First-principles data

orthorhombic Bi(SO4)F3 (P2_12_12_1); HSE06+D3; cell volume (36 atoms): 519.8 Å³